Computed values

Calculations on electrons in BaYCuTe2S (space group Cmcm, orthorhombic) with HSE06 + spin-orbit coupling yield a highest power factor over relaxation time (300 K) of 3.0 ×10¹⁰ W/(m K² s), a highest power factor over relaxation time (600 K) of 8.3 ×10¹⁰ W/(m K² s) and a highest power factor over relaxation time (900 K) of 15 ×10¹⁰ W/(m K² s). With r2SCAN, we obtain for a neutral vacant Ba site (next to 2 Ge, 3 I and 1 Te) in Ba4GeTeI2 (space group P2/m, monoclinic) (32-atom supercell, referenced to the pure elements) a defect formation energy of 2.92 eV.